{"formula": "NbWMo2Ge4Si4", "sg": "P1, No. 1", "xc": "GGA-PBE", "cell volume V (Z = 1) [Å³]": 177.3}
{"formula": "LaThPt4Si4", "sg": "Cmmm, No. 65", "xc": "r2SCAN+SOC", "cell volume V (20 atoms) [Å³]": 361.6}
{"formula": "CsAuH2", "sg": "R-3m, No. 166", "xc": "HSE", "cell volume V (hexagonal axes) [Å³]": 363.2, "number of formula units Z": 3}
{"formula": "Sr2ZnN2", "sg": "I4/mmm, No. 139", "xc": "GGA-PBEsol", "cell volume V [Å³]": 186.1, "number of formula units Z": 2}